Simulation summary

At the HSE06 level, the Zr–Y complex (Zr_Hf–Y_Hf) in hafnium(IV) oxide [Pca21, #29] shows a pairing energy (Y_Hf^{×} + Zr_Hf^{×} → (Y_Hf–Zr_Hf)^{×}, > 0 is attractive) of 0.00 eV and a pairing energy (Y_Hf′ + Zr_Hf^{×} → (Y_Hf–Zr_Hf)′, > 0 is attractive) of 0.01 eV.